Sr4AlTaO8 in Cmmm | DFT (r2SCAN) | E_f: -3.27 eV/atom
cubic ordered Cd0.875Zn0.125Te (1 1 0) surface in No. 216, top layer Te, then a half-occupied layer of Cd4Te2 and Cd3ZnTe4, from the bulk band edges | r2SCAN+rVV10 | surface IP: 5.64 eV
orthorhombic Ba2CaPd3O6 in No. 69, point defect F_O, Wyckoff site 32p, x = 0.19, y = 0.12, z = 0.4 | r2SCAN with HSE06 band edges (remark: further charges may be stable) | ZPL of the conduction-band-to-defect transition (initial charge state +1): 1.68 eV | structural relaxation energy after a defect of charge +1 captures an electron: 0.95 eV | average phonon energy ⟨ħω⟩ for electron trapping at a defect of charge +1: 43 meV | HR factor S, lower limit (e⁻ capture, charge state +1): 22.3 | classical barrier for nonradiative electron capture in the +1 charge state: 0.14 eV | luminescence peak if a centre of charge +1 captures an electron radiatively: 0.73 eV
NaCu2LaP2 in P-3m1 | PET-OMAD-S (machine-learned potential) | lowest Γ-point phonon frequency excluding acoustic modes (imaginary reported as negative): 102.0 cm^-1
tetragonal CaCrSb in No. 129 | hybrid DFT (HSE06) | calculated lowest direct bandgap: 0.57 eV
tetragonal MgAs4 in No. 92, point defect O_As, 8b position, fractional coordinates 0.02, 0.9, 0.13 | hybrid DFT (HSE06) | donor level (+/0) above Ev: 0.38 eV | donor ionization energy (+/0): 1.09 eV | acceptor ionization energy (0/-): 0.75 eV | acceptor level (0/-) below Ec: 0.72 eV
PtIn in C2/m | DFT (r2SCAN) | E_f: -0.58 eV/atom
Ti2PtAl3 in R-3m | r2SCAN+SOC | calculated bandgap energy: 0.00 eV
tetragonal ordered RbI0.5Br1.5 in No. 137 | hybrid DFT (HSE06) | calculated lowest direct bandgap: 2.22 eV | calculated band-gap energy (incl. SOC): 2.17 eV | calculated spin-orbit-corrected direct band-gap energy: 2.20 eV
Fm-3m BaS(100) on P63/mmc BN(0001) | r2SCAN+rVV10 with HSE06 band edges | ΔEv (film relative to the substrate): 1.94 eV | ΔEc (film relative to the substrate): -0.517 eV
PtSSe on ZrSSe | r2SCAN+rVV10 with HSE06 band edges | ΔEc (top layer relative to the bottom layer): 0.990 eV
cubic VRuFe4 in No. 216 | PBEsol+DMFT | largest persistent d-electron local moment in the paramagnet: 1.275 μ_B | largest instantaneous d-shell magnetic moment: 2.163 μ_B | quasiparticle mass enhancement: 2.815
trigonal GeP in No. 164, 2D slab, 4 ML | rev-vdW-DF2 | energy of cleavage: 0.43 J/m²
Ba0.246Sr0.754O in Fm-3m, random alloy | DFT (r2SCAN) | energy of mixing: 21.1 meV/atom | regular solution parameter Ω: 0.227 eV per shared site | mass density: 5.29 g/cm^3 | deviation from Vegard's law, (V − V_Vegard)/V_Vegard: 0.3 %
tetragonal Zr2N in No. 141 | DFT-PBEsol | E_f: -1.38 eV/atom
monoclinic Na2TlGdI6 in No. 5 | r2SCAN+rVV10 shifted to the HSE06 gap | long-wavelength refractive index: 1.90 | high-frequency dielectric constant: 3.63 | index of refraction at 589 nm: 1.96 | static electronic birefringence: 0.028 | Δn(589 nm): 0.032 | Abbe value: 24